{"compound": "Hf2Sn2SeS7", "space_group": "P1, #1", "method": "PET-MAD-S 1.6 (machine-learned potential)", "volume of the unit cell (12 atoms) [Å³]": 250.3, "volume per atom [Å³]": 20.86}
{"compound": "Ca2Al2Se3Te2", "space_group": "P-3m1, #164", "method": "rev-vdW-DF2", "unit cell volume [Å³]": 261.1, "number of formula units Z": 1}
{"compound": "Ca2SCl2", "space_group": "R-3m, #166", "method": "r2SCAN+rVV10", "volume of the conventional unit cell (hexagonal axes, 15 atoms) [Å³]": 383.7, "volume per atom [Å³]": 25.58}
{"compound": "PbCO3", "space_group": "R32, #155", "method": "PBEsol", "cell volume V (hexagonal axes) [Å³]": 221.3, "number of formula units Z": 3}
{"compound": "ordered HgSe0.25Te0.75", "space_group": "P3m1, #156", "method": "PET-OMAD-S (machine-learned potential)", "conventional cell volume [Å³]": 265.3, "number of atoms in the cell": 8}
{"compound": "Cd2MgPb", "space_group": "P63/mmc, #194", "method": "PBEsol", "unit cell volume (8 atoms) [Å³]": 206.7, "volume per atom [Å³]": 25.83}
{"compound": "BaSrReN3", "space_group": "P63/mmc, #194", "method": "r2SCAN", "unit-cell volume (12 atoms) [Å³]": 249.7, "volume per atom [Å³]": 20.81}
{"compound": "CsRbClI", "space_group": "R3m, #160", "method": "PBE", "cell volume (hexagonal axes) [Å³]": 577.0, "number of formula units Z": 3}
{"compound": "SrMg4O5", "space_group": "R-3m, #166", "method": "r2SCAN", "unit cell volume (hexagonal axes, 30 atoms) [Å³]": 323.1}
{"compound": "Re3Ir", "space_group": "Pm-3m", "method": "HSE06", "unit cell volume (Z = 1) [Å³]": 56.98}
{"compound": "LaSc2Al3", "space_group": "P4/mmm, #123", "method": "PBEsol", "cell volume (Z = 1) [Å³]": 127.0}
{"compound": "NaAu4Ga2", "space_group": "P21/c, #14", "method": "r2SCAN", "cell volume (Z = 4) [Å³]": 512.7}